Computed values

Crystal, Space group, Case, Method, Result
Ca3Cu3BiP2, Cmcm, no spin, r2SCANh, volume per atom 21 Å³/atom
TiV₃, #63, -, DFT (PBEsol), softest optical mode frequency at q = 0 (negative if unstable) 77.72 cm^-1
SrPdSb, #62, -, derived from ABINIT (r2SCAN) and from the RPA on formation and cohesion (on r2SCAN's orbitals), RPA–DFT formation energy discrepancy 0.028 eV atom⁻¹
Ra2CaCu2HgO6, P4/mmm, -, r2SCAN meta-GGA, NN Cu–O separation 1.95 Å; NN Hg–O separation 1.97 Å; NN Ca–O separation 2.49 Å; NN Ra–O separation 2.80 Å